{"compound": "BeMgSe2", "space_group": "I-42d, No. 122", "system": "temperature: 300, mass of: Mg, mass: 108.0", "method": "Boltzmann equation in PET-MAD, on a structure that the potential relaxed and DFT didn't, with Mg's mass set to 108", "mean phonon thermal conductivity at 300 K from ML-potential Boltzmann transport with mass substitution on one element [W m⁻¹ K⁻¹]": 10.08, "largest eigenvalue of the κl tensor at 300 K (Peierls–Boltzmann equation, machine-learned force field, mass of one species rescaled) [W m⁻¹ K⁻¹]": 10.78, "lowest directional κL at 300 K from the phonon Boltzmann transport equation using a machine-learning interatomic potential, with one element's mass modified [W m⁻¹ K⁻¹]": 8.70, "ratio of maximum to minimum directional lattice thermal conductivity at 300 K from the Boltzmann transport equation with a machine learning potential and a modified atomic mass for one element": 1.24, "MLIP-BTE mean phonon thermal conductivity κph at 300 K with no isotopic disorder and the atomic mass of one element replaced [W m⁻¹ K⁻¹]": 10.79, "average phonon linewidth-to-frequency ratio at 300 K from the Boltzmann transport equation using a machine-learned potential with the mass of one element altered [%]": 0.60}